Calculated properties

Ba2TiNbO6 (space group Fm-3m, #225), (1 0 0) surface plane, terminated by half a plane of Ba2O2, with TiNbO4 beneath / r2SCAN / Δz of surface Ba (positive away from the slab center) -0.14 Å / Δz of surface O (positive away from the slab center) -0.02 Å
MnP-type PdSn, (0 0 1) surface plane, Sn-terminated, with Pd beneath / r2SCAN / Δz of surface Sn (positive away from the slab center) -0.11 Å
Li6Nb2O7 (space group P-1, #2), (0 0 1) surface plane, Li-terminated, with O beneath / r2SCAN (remark: The ionisation energy lies outside the usual range, so it may be wrong) / Δz of surface Li (positive away from the slab center) -0.21 Å
CuAu2F8 (space group P21/c, #14), (0 0 1) surface plane, terminated by half a plane of Au2F6, with F beneath / r2SCAN / Δz of surface Au (positive away from the slab center) -0.05 Å